Calculated properties

ZnInGaTe₄ in #82; r2SCAN+rVV10; vibrational entropy (50 K): 54.6 J/(mol K); vibrational entropy (100 K): 129.5 J/(mol K); vibrational entropy (200 K): 233.8 J/(mol K); vibrational entropy (298 K): 300.3 J/(mol K); vibrational entropy (600 K): 420.0 J/(mol K); vibrational entropy (1000 K): 508.9 J/(mol K)
Ba₂AgTeO₆ in #87; DFT (r2SCAN); vibrational entropy (50 K): 27 J/(mol K); vibrational entropy (100 K): 83 J/(mol K); vibrational entropy (200 K): 184 J/(mol K); vibrational entropy (298 K): 261 J/(mol K); vibrational entropy (600 K): 418 J/(mol K); vibrational entropy (1000 K): 541 J/(mol K)
Ag₃FeV₂O₈ in #15; r2SCAN+U; vibrational entropy (50 K): 53 J/(mol K); vibrational entropy (100 K): 130 J/(mol K); vibrational entropy (200 K): 263 J/(mol K); vibrational entropy (298 K): 365 J/(mol K); vibrational entropy (600 K): 577 J/(mol K); vibrational entropy (1000 K): 748 J/(mol K)
CrOF₃ (chromium oxytrifluoride) in #76; r2SCAN+U; vibrational entropy (50 K): 8.5 J/(mol K); vibrational entropy (100 K): 29.0 J/(mol K); vibrational entropy (200 K): 71.5 J/(mol K); vibrational entropy (298 K): 106.0 J/(mol K); vibrational entropy (600 K): 180.0 J/(mol K); vibrational entropy (1000 K): 240.5 J/(mol K)
Cu₂NiO₂ in #15; r2SCAN+U; vibrational entropy (50 K): 15.5 J/(mol K); vibrational entropy (100 K): 44.5 J/(mol K); vibrational entropy (200 K): 93.0 J/(mol K); vibrational entropy (298 K): 130.5 J/(mol K); vibrational entropy (600 K): 208.0 J/(mol K); vibrational entropy (1000 K): 269.0 J/(mol K)
WRu₃ in #187; DFT (r2SCAN); vibrational entropy (50 K): 8.8 J/(mol K); vibrational entropy (100 K): 38.4 J/(mol K); vibrational entropy (200 K): 92.0 J/(mol K); vibrational entropy (298 K): 128.4 J/(mol K); vibrational entropy (600 K): 196.0 J/(mol K); vibrational entropy (1000 K): 246.4 J/(mol K)
ScFe₆Ga₆ in #71; DFT (r2SCAN); vibrational entropy (50 K): 25 J/(mol K); vibrational entropy (100 K): 108 J/(mol K); vibrational entropy (200 K): 269 J/(mol K); vibrational entropy (298 K): 384 J/(mol K); vibrational entropy (600 K): 601 J/(mol K); vibrational entropy (1000 K): 764 J/(mol K)
MgMo₂O₇ (magnesium dimolybdate) in #14; DFT (r2SCAN); vibrational entropy (50 K): 23 J/(mol K); vibrational entropy (100 K): 67 J/(mol K); vibrational entropy (200 K): 149 J/(mol K); vibrational entropy (298 K): 216 J/(mol K); vibrational entropy (600 K): 359 J/(mol K); vibrational entropy (1000 K): 478 J/(mol K)
Al₆Ge₅ in #167; DFT (r2SCAN); vibrational entropy (50 K): 31 J/(mol K); vibrational entropy (100 K): 101 J/(mol K); vibrational entropy (200 K): 232 J/(mol K); vibrational entropy (298 K): 328 J/(mol K); vibrational entropy (600 K): 510 J/(mol K); vibrational entropy (1000 K): 648 J/(mol K)
ZnPdTeO₆ in #163; DFT (r2SCAN); vibrational entropy (50 K): 9.0 J/(mol K); vibrational entropy (100 K): 36.0 J/(mol K); vibrational entropy (200 K): 98.1 J/(mol K); vibrational entropy (298 K): 155.7 J/(mol K); vibrational entropy (600 K): 287.1 J/(mol K); vibrational entropy (1000 K): 395.1 J/(mol K)
Sr₂CoRhO₆ in #12; r2SCAN+U; vibrational entropy (50 K): 15 J/(mol K); vibrational entropy (100 K): 59 J/(mol K); vibrational entropy (200 K): 152 J/(mol K); vibrational entropy (298 K): 227 J/(mol K); vibrational entropy (600 K): 383 J/(mol K); vibrational entropy (1000 K): 507 J/(mol K)
chalcopyrite In₀.₅Ga₀.₅P; DFT (r2SCAN); vibrational entropy (50 K): 6.2 J/(mol K); vibrational entropy (100 K): 18.4 J/(mol K); vibrational entropy (200 K): 40.6 J/(mol K); vibrational entropy (298 K): 57.2 J/(mol K); vibrational entropy (600 K): 90.0 J/(mol K); vibrational entropy (1000 K): 115.0 J/(mol K)
Cs₃Mo₂O₆F₃ in #194; DFT (r2SCAN); vibrational entropy (50 K): 73 J/(mol K); vibrational entropy (100 K): 168 J/(mol K); vibrational entropy (200 K): 314 J/(mol K); vibrational entropy (298 K): 420 J/(mol K); vibrational entropy (600 K): 634 J/(mol K); vibrational entropy (1000 K): 804 J/(mol K)
BaMnSbF in #129; r2SCAN+rVV10; vibrational entropy (50 K): 19.2 J/(mol K); vibrational entropy (100 K): 55.6 J/(mol K); vibrational entropy (200 K): 111.6 J/(mol K); vibrational entropy (298 K): 148.8 J/(mol K); vibrational entropy (600 K): 216.8 J/(mol K); vibrational entropy (1000 K): 267.2 J/(mol K)
K₂SrNb₆Cl₁₈ in #148; DFT (r2SCAN); vibrational entropy (50 K): 108 J/(mol K); vibrational entropy (100 K): 308 J/(mol K); vibrational entropy (200 K): 648 J/(mol K); vibrational entropy (298 K): 886 J/(mol K); vibrational entropy (600 K): 1336 J/(mol K); vibrational entropy (1000 K): 1677 J/(mol K)
tetragonal lithium yttrium tetrafluoride (LiYF4); DFT (r2SCAN); vibrational entropy (50 K): 7.2 J/(mol K); vibrational entropy (100 K): 29.4 J/(mol K); vibrational entropy (200 K): 83.4 J/(mol K); vibrational entropy (298 K): 129.6 J/(mol K); vibrational entropy (600 K): 224.4 J/(mol K); vibrational entropy (1000 K): 298.2 J/(mol K)
Ti3NiAl2N in Fd-3m; DFT (r2SCAN); vibrational entropy (50 K): 3.5 J/(mol K); vibrational entropy (100 K): 25.2 J/(mol K); vibrational entropy (200 K): 87.5 J/(mol K); vibrational entropy (298 K): 140.0 J/(mol K); vibrational entropy (600 K): 250.6 J/(mol K); vibrational entropy (1000 K): 336.7 J/(mol K)
K2Ni3S4 in Fddd; DFT (r2SCAN); vibrational entropy (50 K): 30.6 J/(mol K); vibrational entropy (100 K): 90.9 J/(mol K); vibrational entropy (200 K): 197.1 J/(mol K); vibrational entropy (298 K): 274.5 J/(mol K); vibrational entropy (600 K): 423.0 J/(mol K); vibrational entropy (1000 K): 536.4 J/(mol K)
Tl3SbS3 in R3m; r2SCAN+rVV10; vibrational entropy (50 K): 88.9 J/(mol K); vibrational entropy (100 K): 169.4 J/(mol K); vibrational entropy (200 K): 272.3 J/(mol K); vibrational entropy (298 K): 338.1 J/(mol K); vibrational entropy (600 K): 457.8 J/(mol K); vibrational entropy (1000 K): 546.0 J/(mol K)
CrO₂F₂ (chromium difluoride dioxide) in #14; r2SCAN+rVV10; vibrational entropy (50 K): 11.0 J/(mol K); vibrational entropy (100 K): 33.5 J/(mol K); vibrational entropy (200 K): 74.5 J/(mol K); vibrational entropy (298 K): 108.0 J/(mol K); vibrational entropy (600 K): 180.0 J/(mol K); vibrational entropy (1000 K): 239.0 J/(mol K)
SrAgTeF in #129; DFT (r2SCAN); vibrational entropy (50 K): 29.2 J/(mol K); vibrational entropy (100 K): 70.8 J/(mol K); vibrational entropy (200 K): 129.2 J/(mol K); vibrational entropy (298 K): 166.8 J/(mol K); vibrational entropy (600 K): 234.8 J/(mol K); vibrational entropy (1000 K): 285.6 J/(mol K)
chalcopyrite CuBS₂; DFT (r2SCAN); vibrational entropy (50 K): 5.2 J/(mol K); vibrational entropy (100 K): 20.4 J/(mol K); vibrational entropy (200 K): 53.2 J/(mol K); vibrational entropy (298 K): 81.6 J/(mol K); vibrational entropy (600 K): 142.0 J/(mol K); vibrational entropy (1000 K): 190.8 J/(mol K)
L10 NiCu in P4/mmm; DFT (r2SCAN); vibrational entropy (50 K): 3.0 J/(mol K); vibrational entropy (100 K): 15.4 J/(mol K); vibrational entropy (200 K): 40.2 J/(mol K); vibrational entropy (298 K): 57.8 J/(mol K); vibrational entropy (600 K): 91.4 J/(mol K); vibrational entropy (1000 K): 116.6 J/(mol K)
SrMg₂O₃ in #71; DFT (r2SCAN); vibrational entropy (50 K): 5.4 J/(mol K); vibrational entropy (100 K): 23.4 J/(mol K); vibrational entropy (200 K): 69.6 J/(mol K); vibrational entropy (298 K): 111.6 J/(mol K); vibrational entropy (600 K): 202.8 J/(mol K); vibrational entropy (1000 K): 276.0 J/(mol K)
BPS4 in I222; r2SCAN+rVV10; vibrational entropy (50 K): 18.0 J/(mol K); vibrational entropy (100 K): 46.2 J/(mol K); vibrational entropy (200 K): 97.2 J/(mol K); vibrational entropy (298 K): 138.6 J/(mol K); vibrational entropy (600 K): 228.6 J/(mol K); vibrational entropy (1000 K): 301.2 J/(mol K)
Tb(OH)₂Cl in #11; r2SCAN+rVV10; vibrational entropy (50 K): 9.0 J/(mol K); vibrational entropy (100 K): 30.0 J/(mol K); vibrational entropy (200 K): 72.6 J/(mol K); vibrational entropy (298 K): 108.6 J/(mol K); vibrational entropy (600 K): 187.8 J/(mol K); vibrational entropy (1000 K): 252.6 J/(mol K)
Sr₃BiAs in #59; r2SCAN+rVV10; vibrational entropy (50 K): 45.0 J/(mol K); vibrational entropy (100 K): 105.5 J/(mol K); vibrational entropy (200 K): 183.5 J/(mol K); vibrational entropy (298 K): 231.5 J/(mol K); vibrational entropy (600 K): 318.0 J/(mol K); vibrational entropy (1000 K): 381.5 J/(mol K)
Rb₂Th₂S₅ in #64; r2SCAN+rVV10; vibrational entropy (50 K): 46.8 J/(mol K); vibrational entropy (100 K): 126.0 J/(mol K); vibrational entropy (200 K): 247.5 J/(mol K); vibrational entropy (298 K): 329.4 J/(mol K); vibrational entropy (600 K): 481.5 J/(mol K); vibrational entropy (1000 K): 594.9 J/(mol K)
CaNi₂Fe(PO₄)₃ in #74; r2SCAN+U; vibrational entropy (50 K): 13 J/(mol K); vibrational entropy (100 K): 65 J/(mol K); vibrational entropy (200 K): 192 J/(mol K); vibrational entropy (298 K): 302 J/(mol K); vibrational entropy (600 K): 560 J/(mol K); vibrational entropy (1000 K): 783 J/(mol K)
Mg₃MoN₄ in #31; DFT (r2SCAN); vibrational entropy (50 K): 4.0 J/(mol K); vibrational entropy (100 K): 21.6 J/(mol K); vibrational entropy (200 K): 71.2 J/(mol K); vibrational entropy (298 K): 120.8 J/(mol K); vibrational entropy (600 K): 234.4 J/(mol K); vibrational entropy (1000 K): 329.6 J/(mol K)
CdIn₄As₄S in #160; r2SCAN+rVV10; vibrational entropy (50 K): 67 J/(mol K); vibrational entropy (100 K): 156 J/(mol K); vibrational entropy (200 K): 293 J/(mol K); vibrational entropy (298 K): 385 J/(mol K); vibrational entropy (600 K): 554 J/(mol K); vibrational entropy (1000 K): 681 J/(mol K)
K₂HgO₂ in #139; DFT (r2SCAN); vibrational entropy (50 K): 25.5 J/(mol K); vibrational entropy (100 K): 66.0 J/(mol K); vibrational entropy (200 K): 128.0 J/(mol K); vibrational entropy (298 K): 170.5 J/(mol K); vibrational entropy (600 K): 252.0 J/(mol K); vibrational entropy (1000 K): 314.5 J/(mol K)